Simulation summary

Q: What does DFT (r2SCAN) give for Mn2GaGe [#107]?
A: The rms displacement at 298 K (Mn, c) is 0.083 Å, the rms displacement at 298 K (Mn, perpendicular to c) is 0.079 Å, the rms displacement at 298 K (Ga, c) is 0.082 Å, the rms displacement at 298 K (Ga, perpendicular to c) is 0.090 Å, the rms displacement at 298 K (Ge, c) is 0.076 Å and the rms displacement at 298 K (Ge, perpendicular to c) is 0.090 Å.

Q: What does MS-PBEl give for the As_N defect in Y2NO [#166] (1/7 substitution) (remark: doubtful: it includes the strain energy of another functional's geometry)?
A: The substitution energy is 2.8 eV.

Q: What does DFT (r2SCAN) give for Fr3La(AsO4)2 [#164]?
A: The quadrupole coupling size (As) is 39.5 MHz and the highest NQR line (As) is 19.8 MHz.

Q: What does DFT (r2SCAN) give for BaMgP2O7 (barium magnesium diphosphate) [#14]?
A: The hole mass (along a) is 6.8 m_e and the hole mass (along b) is 30 m_e.

Task: estimate the hybrid DFT (HSE06) result for IrCu2Al [#10].
Answer: computed band gap 0.0 eV

Q: What does r2SCAN+rVV10 give for a neutral Sr vacancy (site 2 of 2) in Sr4HfCoO8 [Cmmm] (28-atom cell)?
A: The computed widest gap near the Fermi level is 0.494 eV and the computed gap between filled and empty levels is 0.255 eV.

Task: estimate the DFT (r2SCAN) result for Ni2PdTe4 [Fd-3m] (remark: metallic, and in good metals electrons carry most of the heat).
Answer: bulk over shear modulus 3.40, longitudinal sound speed 3.86 km/s, transverse sound speed 1.78 km/s, mean sound speed 2.00 km/s, Debye temperature 210 K and minimum lattice thermal conductivity 0.51 W/(m K)

Task: estimate the HSE03 result for a (010)-oriented surface of CsCl2 [#12] (slab thickness = 4.7 Å).
Answer: surface ionization energy 6.7 eV

Q: What does DFT (r2SCAN) give for ScCuAl [Imma]?
A: The computed band gap is 0.0 eV.

Q: What does r2SCAN+rVV10 with HSE06 band edges give for P2_1/c NdSe2(100) with a P2_1/c NdS2(100) overlayer (remark: 4f levels left out)?
A: The valence offset (film less substrate) is -0.888 eV and the conduction offset (film less substrate) is -0.315 eV.

Q: What does DFT (r2SCAN) give for VP3 [#44]?
A: The absorption of a small sphere in water (400 to 700 nm) is 5.6 μm²/μm³ and the absorption of a small sphere in water (700 to 1350 nm) is 2.4 μm²/μm³.

Q: What does DFT (r2SCAN) give for InGa2N3 [#9]?
A: The electron mass (at 4° from the normal to the bc plane) is 0.12 m_e and the electron mass (across that direction) is 0.13 m_e.

Task: estimate the hybrid DFT (HSE06) result for Pd3Au [#25] (remark: doubtful).
Answer: mean Fermi velocity 3.214 10⁵ m/s

Task: estimate the DFT (r2SCAN) result for CaY2Al [#123].
Answer: electrons per atom (filled shells, Y 4d) 2.1, band centre from the Fermi level (filled shells, Y 4d) -1.28 eV, electrons per atom (filled shells, Al 3p) 2.3 and band centre from the Fermi level (filled shells, Al 3p) -1.95 eV

Task: estimate the DFT (r2SCAN) result for C49 HfSi2 [Cmcm].
Answer: absorption of a small sphere in water (400 to 700 nm) 9.8 μm²/μm³ and absorption of a small sphere in water (700 to 1350 nm) 4.2 μm²/μm³

Task: estimate the DFT (r2SCAN) result for LiN3 (lithium azide) [#12].
Answer: volume 11 Å³ per atom

Q: What does DFT (LDA) give for the (11-20) surface of Cd2Zn2S3Se [R3m] (8.0 Å film) (remark: doubtful: it includes the strain energy of another functional's geometry)?
A: The surface energy is 0.6 J/m².

Q: What does DFT (r2SCAN) give for CoCu [#166]?
A: The largest atomic moment is 1.94 μB, the magnetisation is 0.93 T, the size of the spin polarisation at Fermi level is 46 % and the lead of parallel spins over the best other order is 42 meV per magnetic atom.

Q: What does r2SCAN with HSE06 band edges give for the In_i defect in In6TeO12 [#148] (under the most favorable growth conditions for the defect) (remark: further charges may be stable)?
A: The formation energy with Fermi level at valence band top (charge +3) is -3.14 eV, the formation energy with Fermi level at valence band top (charge +1) is 2.42 eV and the formation energy with Fermi level at valence band top (charge 0) is 5.28 eV.

Task: estimate the r2SCAN+U result for a (001)-oriented surface of Sr3NiInO6 [#15] (a half layer of Ni termination above O, from the bulk band edges).
Answer: surface electron affinity 4.2 eV

Task: estimate the DFT (r2SCAN) result for the neutral V_Ca defect in Ca2CdSb2 [#62].
Answer: change of the net moment by a vacancy 0.00 μB

Q: What does DFT (r2SCAN) give for Mg2HfO4 [C2/m] (-1.5% biaxial strain in the (100) plane)?
A: The longest distance from Mg to its first shell of neighbours is 2.022 Å and the strain normal to the (100) plane is 1.459 %.

Q: What does hybrid DFT (HSE06) give for Ca3Co2Si4O14 [C2/c]?
A: The sizes of the largest moments within atomic spheres (Co) is 3.02 μB and the sizes of the largest moments within atomic spheres (O) is 0.17 μB.

Q: What does r2SCAN with HSE06 band edges give for K on In's site in bixbyite In2O3 [Ia-3] (site 8a at 0 0 0)?
A: The unpaired electrons (charge 0) is 2, the unpaired electrons (charge -1) is 1 and the unpaired electrons (charge -2) is 0.00.